AlCuSi2As4 (space group I-4, no. 82); HSEsol; unit cell volume 330.7 Å³; number of formula units Z 2
SmN (space group Fm-3m, no. 225); HSE06 (remark: doubtful: the run may have ended in a false, metastable or unconverged electronic or spin state); conventional cell volume 131.3 Å³; number of atoms in the cell 8; volume per atom 16.41 Å³
LuZrGe (space group P4/nmm); PBEsol; cell volume (Z = 2) 128.5 Å³
Ga2SrP2 (space group R-3m, no. 166); r2SCAN; volume of the conventional unit cell (hexagonal axes) 335.8 Å³; number of formula units Z 3
LiH2AlCO5 (space group Imma, no. 74); LDA; cell volume V 348.0 Å³; number of formula units Z 4
Cu5SrP2 (space group Immm, no. 71); r2SCAN; volume of the unit cell (16 atoms) 239.4 Å³
K2Na2Ag2SbBi (space group Pm, no. 6); HSE06; unit-cell volume (8 atoms) 254.2 Å³; volume per atom 31.78 Å³
ScBaGeH (space group P-6m2, no. 187); r2SCAN; conventional cell volume (Z = 1) 92.03 Å³; volume per atom 23.01 Å³
Ti2C (space group R-3m); r2SCAN; cell volume (hexagonal axes) 118.7 Å³; number of formula units Z 3
LiYbO2 (space group I41/amd); r2SCAN; volume of the conventional unit cell 188.5 Å³; number of atoms in the cell 16; volume per atom 11.78 Å³
InZnPtMg (space group F-43m, no. 216); PET-OMAD-S (machine-learned potential); cell volume 269.3 Å³; number of formula units Z 4; volume per atom 16.83 Å³
BePbBr4 (space group I4_1/amd, no. 141); r²SCAN+rVV10; volume of the unit cell (Z = 4) 724.1 Å³
La3CeO4Se3 (space group Amm2); r2SCAN; volume of the unit cell 461.6 Å³; number of formula units Z 2
V2CuO4 (space group P-1, no. 2); PBE+U; volume of the conventional unit cell (14 atoms) 155.3 Å³
ZnAu2Mg3 (space group P4/mmm, no. 123); r2SCAN; conventional cell volume 104.7 Å³; number of formula units Z 1
HfZrN (space group Pmn21); r2SCAN; conventional cell volume (Z = 2) 94.32 Å³